Q: What does AMSET without the carriers' screening of phonons (r2SCAN's bands fitted to HSE06's, with spin-orbit coupling) give for the lanthanum aluminum telluride La₃AlTe₆ (Cmc2₁, orthorhombic)?
A: The fraction of electron scattering due to polar phonons in the pure crystal at 900 K is 96 %, the AMSET n-type PF_best/PF_worst at 900 K and the optimal doping for the best axis is 4.0, the n-type PF_max at 900 K (AMSET, best axis) is 8.6 μW/(cm K²), the electrical conductivity at an electron concentration of 10¹⁹ cm⁻³ and 900 K (AMSET) is 10 S/cm and the electron drift mobility μ computed using AMSET at a carrier density of 10¹⁹ cm⁻³ and 900 K is 6 cm2/V·s.

Task: estimate the AMSET without the carriers' screening of phonons (r2SCAN's bands fitted to HSE06's, with spin-orbit coupling) result for rock-salt MgS (Fm-3m).
Answer: fraction of electron scattering due to polar phonons in the pure crystal at 900 K 98 %, AMSET n-type PF_best/PF_worst at 900 K and the optimal doping for the best axis 1.0, n-type PF_max at 900 K (AMSET, best axis) 8.7 μW/(cm K²), electrical conductivity at an electron concentration of 10¹⁹ cm⁻³ and 900 K (AMSET) 19 S/cm and electron drift mobility μ computed using AMSET at a carrier density of 10¹⁹ cm⁻³ and 900 K 12 cm2/V·s